{"compound": "Ta2NbSbO10", "space_group": "Pm", "system": "+1.5% biaxial strain in the (010) plane", "method": "rev-vdW-DF2", "calculated smallest direct gap [eV]": 2.119}
{"compound": "Br2 Cs2 I4 Pu1", "space_group": "C2/m, No. 12", "method": "r2SCAN+U", "energy of formation [eV per atom]": -1.6}